Simulation summary

Task: estimate the HSE06 result for KGe(CO₃)(PO₄) [P2₁, No. 4].
Answer: computed band-gap energy 6.28 eV

Task: estimate the GW (G0W0 from HSE06) result for Mg₂Be₂SSe₃ [P3m1, No. 156].
Answer: computed band-gap energy 4.84 eV

Q: What does HSE06 give for Na2UPuN4 [P2/m]?
A: The computed band-gap energy is 1.91 eV.

Q: What does HSE06 give for rhombohedral trinickel carbide (biaxial ε∥ = +1.2%, (0001) plane)?
A: The computed band-gap energy is 0.00 eV.

Q: What does HSE06 give for Sr2OsO5 [Pnma]?
A: The computed band-gap energy is 1.16 eV.

Task: estimate the HSE06 result for Cr2TiO5 [C2/c].
Answer: computed band-gap energy 3.18 eV

Q: What does HSE06 give for LaOF (lanthanum oxide fluoride) [P4/nmm, No. 129] (lattice fixed to that of PrOF)?
A: The computed band-gap energy is 3.77 eV.

Task: estimate the r2SCAN result for intermetallic SrPdAg [Cmcm, No. 63].
Answer: computed band-gap energy 0.00 eV